Calculated properties

DFT (r2SCAN) gives Nb3Ga2C (space group P4132) a zz component of the Nb electric-field-gradient tensor in its principal axis system of -17.4 ×10²¹ V/m², a η_Q(Nb) of 0.79, a Nb quadrupolar coupling constant C_Q (absolute value) of 135 MHz, a highest ν_NQR(Nb) of 21.3 MHz, a zz component of the Ga electric-field-gradient tensor in its principal axis system of -5.33 ×10²¹ V/m² and a η_Q(Ga) of 0.00. DFT (r2SCAN) predicts that Fe2GaGe (space group I4/mmm) has an average volume per atom of 13.1 Å³ per atom. the study of adsorption in HSE06 (starting from r²SCAN's structures) predicts that K2Fe4O7(10-10) (space group P-31m) has a HSE06-calculated hydrogen adsorption energy ΔE_H of 0.37 eV. hybrid DFT (HSE06) predicts that TiPdAu4 (space group C2/m) has a computed band-gap energy of 0.00 eV.